Calculated properties

HSE predicts that CaB2C6 [Fmm2] has a cell volume (Z = 4) of 410.0 Å³.
rev-vdW-DF2 gives Cs<sub>2</sub>Li<sub>2</sub>As [R-3m] a unit cell volume (hexagonal axes) of 582.4 Å³ and a number of formula units Z of 3.
vdW-DF3-opt2 gives ZnCuO2 [P4/mmm] a unit cell volume (Z = 1) of 38.38 Å³.
rev-vdW-DF2 predicts that PS<sub>2</sub> [C2/m] has a conventional cell volume (12 atoms) of 252.7 Å³ and a volume per atom of 21.06 Å³.
PET-OMAD-S (machine-learned potential) predicts that HfWTiC<sub>3</sub> [P3m1] has a conventional cell volume (6 atoms) of 64.24 Å³.
r²SCAN gives Be<sub>5</sub>PtTe<sub>6</sub> [P4<sub>2</sub>/mmc] a unit-cell volume (72 atoms) of 1675 Å³ and a volume per atom of 23.27 Å³.
GGA-PBEsol gives Y6Ru8BiSb [P2/m] a unit cell volume of 292.3 Å³ and a number of formula units Z of 1.
GGA-PBEsol gives Hf8NiCu3 [P4/mmm] a unit cell volume (12 atoms) of 213.9 Å³.
PET-OMat-S (machine-learned potential) gives Ca<sub>3</sub>NiAl<sub>3</sub>Si<sub>2</sub> [P-62m] a unit cell volume of 177.0 Å³, a number of formula units Z of 1 and a volume per atom of 19.67 Å³.
GGA-PBEsol predicts that Hf<sub>2</sub>Zr<sub>2</sub>CN [Cmmm] has a volume of the unit cell (Z = 2) of 190.1 Å³.
PET-OMat-S (machine-learned potential) gives Fe<sub>2</sub>CoPd [P4/mmm] a unit cell volume of 50.75 Å³ and a number of formula units Z of 1.
r²SCAN gives HgZnSe<sub>2</sub> [R3m] a unit cell volume (hexagonal axes, 12 atoms) of 312.3 Å³ and a volume per atom of 26.03 Å³.
GGA-PBEsol gives AgNa2AsS4 [Pmn21] a unit cell volume (16 atoms) of 390.4 Å³.
r2SCAN+rVV10 gives BaSi<sub>6</sub>N<sub>8</sub> [Imm2] a unit-cell volume of 357.6 Å³ and a number of formula units Z of 2.
r2SCAN+rVV10 gives Ge<sub>4</sub>SiC<sub>3</sub> [P-6m2] a cell volume of 146.5 Å³ and a number of formula units Z of 1.
optB86b-vdW predicts that BiSbBr<sub>4</sub>Cl<sub>2</sub> [C2] has a cell volume (16 atoms) of 533.1 Å³.